Computed values

BeCdSSe (P3m1) | r²SCAN | unit cell volume 253.7 Å³ | number of atoms in the cell 12 | volume per atom 21.15 Å³
Cd$_2$Na$_4$S$_2$TeSe (Cm) | PBEsol | unit-cell volume 490.7 Å³ | number of formula units Z 2
PbSi5Ge6 (C222) | PBEsol | volume of the unit cell (Z = 2) 546.1 Å³
RbLaS2 (R-3m, No. 166) | PBEsol | cell volume (hexagonal axes, 12 atoms) 356.7 Å³